DFT results

Q: What does r2SCAN+rVV10 give for AgYBaTe2Se (Cmcm, #63) (evaluated at temperature T = 600 K)?
A: The lattice thermal conductivity (k_L) is 0.93 W/(m·K), the κ_lat without phonon-isotope scattering is 0.93 W/(m·K), the phonon thermal conductivity κ_ph in grains of size 100 nm is 0.77 W/(m·K), the phonon thermal diffusivity D_ph is 0.68 mm²/s, the heat capacity at constant volume (C_v) is 1.37 MJ/(m³ K) and the heat-capacity-weighted anharmonic linewidth (% of frequency) is 5.0.

Q: What does DFT (r2SCAN) give for Ga2Cu2Se3S (C2, #5) (evaluated at temperature T = 300 K)?
A: The lattice thermal conductivity κ_L in the a direction is 7.3 W/(m·K), the κ_L,b is 6.9 W/(m·K) and the c-axis lattice thermal conductivity is 6.7 W/(m·K).

Task: estimate the r2SCAN+rVV10 result for Ba4RbSb3O (I4/mcm, #140) (evaluated at temperature T = 600 K).
Answer: lattice thermal conductivity κ_L in the a direction 0.55 W/(m·K), κ_L,b 0.55 W/(m·K) and c-axis lattice thermal conductivity 0.67 W/(m·K)

Task: estimate the DFT (r2SCAN) result for PtK2C2 (P-3m1, #164) (evaluated at temperature T = 600 K).
Answer: lattice thermal conductivity κ_L in the a direction 1.1 W/(m·K), κ_L,b 1.1 W/(m·K) and c-axis lattice thermal conductivity 9.1 W/(m·K)

Task: estimate the r2SCAN+U result for Y3CrO6 (R-3) (at 600 K).
Answer: lattice thermal conductivity κ_L in the a direction 6.5 W/(m·K), κ_L,b 6.5 W/(m·K) and c-axis lattice thermal conductivity 5.5 W/(m·K)

Q: What does r2SCAN+rVV10 give for ScY2K3S6 (C2/m, #12) (evaluated at temperature T = 300 K)?
A: The lattice thermal conductivity κ_L in the a direction is 5.0 W/(m·K), the κ_L,b is 4.4 W/(m·K) and the c-axis lattice thermal conductivity is 3.1 W/(m·K).

Q: What does DFT (r2SCAN) give for Nb2Li16ON8 (R-3, #148) (evaluated at temperature T = 600 K)?
A: The lattice thermal conductivity κ_L in the a direction is 3.1 W/(m·K), the κ_L,b is 3.1 W/(m·K) and the c-axis lattice thermal conductivity is 3.0 W/(m·K).

Task: estimate the r2SCAN+rVV10 result for Zn2GeTe4 (I-42m, #121) (evaluated at temperature T = 600 K).
Answer: lattice thermal conductivity (k_L) 2.1 W/(m·K), κ_lat without phonon-isotope scattering 2.1 W/(m·K), phonon thermal conductivity κ_ph in grains of size 100 nm 1.4 W/(m·K), phonon thermal diffusivity D_ph 1.5 mm²/s, heat capacity at constant volume (C_v) 1.36 MJ/(m³ K) and heat-capacity-weighted anharmonic linewidth (% of frequency) 3.0

Q: What does r2SCAN+U give for Mn2SiP4O14 (C2/c, #15) (evaluated at temperature T = 300 K)?
A: The lattice thermal conductivity (k_L) is 2.2 W/(m·K), the κ_lat without phonon-isotope scattering is 2.2 W/(m·K), the phonon thermal conductivity κ_ph in grains of size 100 nm is 1.9 W/(m·K), the phonon thermal diffusivity D_ph is 1.0 mm²/s, the heat capacity at constant volume (C_v) is 2.10 MJ/(m³ K) and the heat-capacity-weighted anharmonic linewidth (% of frequency) is 2.6.

Task: estimate the r2SCAN+rVV10 result for MnBiBa2S5 (Cmc21, #36) (evaluated at temperature T = 300 K).
Answer: lattice thermal conductivity (k_L) 1.1 W/(m·K), κ_lat without phonon-isotope scattering 1.1 W/(m·K), phonon thermal conductivity κ_ph in grains of size 100 nm 0.91 W/(m·K), phonon thermal diffusivity D_ph 0.75 mm²/s, heat capacity at constant volume (C_v) 1.48 MJ/(m³ K) and heat-capacity-weighted anharmonic linewidth (% of frequency) 4.3

Task: estimate the r2SCAN+U result for BaMnS2O8 (R-3, #148) (evaluated at temperature T = 300 K).
Answer: lattice thermal conductivity (k_L) 2.1 W/(m·K), κ_lat without phonon-isotope scattering 2.1 W/(m·K), phonon thermal conductivity κ_ph in grains of size 100 nm 1.7 W/(m·K), phonon thermal diffusivity D_ph 0.98 mm²/s, heat capacity at constant volume (C_v) 2.11 MJ/(m³ K) and heat-capacity-weighted anharmonic linewidth (% of frequency) 3.1

Task: estimate the r2SCAN+U+rVV10 result for saltonseaite (K3NaMnCl6) (R-3c) (at 300 K).
Answer: lattice thermal conductivity (k_L) 0.86 W/(m·K), κ_lat without phonon-isotope scattering 0.86 W/(m·K), phonon thermal conductivity κ_ph in grains of size 100 nm 0.78 W/(m·K), phonon thermal diffusivity D_ph 0.56 mm²/s, heat capacity at constant volume (C_v) 1.54 MJ/(m³ K) and heat-capacity-weighted anharmonic linewidth (% of frequency) 5.2